Computed values

Compound  Space group  Functional  Result
Cl2 F1 Pm1  R3m  r2SCAN+rVV10  hole mass (in the ab plane) 3.1 m_e; hole mass (along c) 0.61 m_e
Ca1 Cs2 S4 Zn2  C2/m  r2SCAN+rVV10  hole mass (along b) 0.45 m_e; hole mass (at 29° from the normal to the ab plane) 7.8 m_e; hole mass (at 6° from [10−1]) 20 m_e
Co1 O6 Y3  Cmc21  r2SCAN+U  hole mass (along c) 1.9 m_e; hole mass (along b) 5.5 m_e; hole mass (along a) 8.1 m_e
F5 Fr1 Ni1 O1 Ti1  Imma  r2SCAN+U  hole mass (along b) 2.2 m_e; hole mass (along a) 8.5 m_e
GdScH2Cl4  P-6m2  r2SCAN+rVV10  hole mass (in the ab plane) 2.9 m_e; hole mass (along c) 10 m_e
C14H10AgN5O3S2  P2/c  r2SCAN+rVV10  hole mass (along a) 5.2 m_e; hole mass (along b) 48 m_e
cesium tetrafluoridobromate(III)  C2/c  r²SCAN  hole mass (along c) 4.5 m_e; hole mass (along b) 14 m_e
Ag1 Fr1 O1  I4/mmm  r2SCAN+rVV10  hole mass (in the ab plane) 5.6 m_e; hole mass (along c) 0.99 m_e
O6 Pb1 Pd1 Te1  P-31c  r²SCAN  hole mass (in the ab plane) 1.3 m_e; hole mass (along c) 0.79 m_e
Al1 Ca3 Fe1 Hf2 O12 Si1  I-42d  r2SCAN+U  hole mass (along c) 3.0 m_e
B3 La1 O10 Sr4  Cm  r²SCAN  hole mass (along b) 3.5 m_e; hole mass (at 26° from the normal to the bc plane) 3.9 m_e; hole mass (at 26° from c) 19 m_e
In1 Ir1 Se3  C2/m  r²SCAN  hole mass (along b) 0.77 m_e; hole mass (at 2° from [101]) 2.7 m_e; hole mass (at 4° from [10−1]) 2.9 m_e
Sr6Fe(CN2)2N3  P21212  r²SCAN  hole mass (along c) 0.91 m_e
germanium(IV) sulfate  C2/c  r2SCAN+rVV10  hole mass (at 20° from a) 7.3 m_e; hole mass (along b) 16 m_e; hole mass (at 20° from the normal to the ab plane) 28 m_e
Al1 Cl6 Rh1  C2  r2SCAN+rVV10  hole mass (at 8° from the normal to the ab plane) 3.1 m_e; hole mass (across that direction) 4.2 m_e
Tb2S3  Pnma  r²SCAN  hole mass (along a) 0.61 m_e; hole mass (along c) 0.99 m_e; hole mass (along b) 1.1 m_e